DFT results

luberoite (Pt5Se4); PET-MAD-S 1.6 (machine-learned potential); volume of the unit cell 339.2 Å³; number of atoms in the cell 18; volume per atom 18.85 Å³
orthorhombic O5Sc2Ti (space group Cmc2_1); HSE12; volume of the unit cell 397.6 Å³; number of formula units Z 4
rhombohedral B2CaO6Ti (space group R-3); DFT-r2SCAN; volume of the unit cell (hexagonal axes) 313.5 Å³; number of formula units Z 3
tetragonal Ca2O6RuZr (space group P4/mmm); DFT-r2SCAN; volume of the unit cell (10 atoms) 128.9 Å³; volume per atom 12.89 Å³
monoclinic In3S2Se2 (space group C2/m); PET-OMat-S (machine-learned potential); volume of the unit cell 348.6 Å³; number of formula units Z 2
orthorhombic bismuth tungstate (Bi2WO6) (space group Pca2_1); MS2; volume of the unit cell (Z = 4) 493.6 Å³; volume per atom 13.71 Å³
tetragonal CuInSe4Si (space group I-4); TPSS; volume of the unit cell (14 atoms) 359.5 Å³
rhombohedral InPSeZn (space group R3m); r2SCAN+rVV10; volume of the unit cell (hexagonal axes, Z = 3) 289.6 Å³; volume per atom 24.13 Å³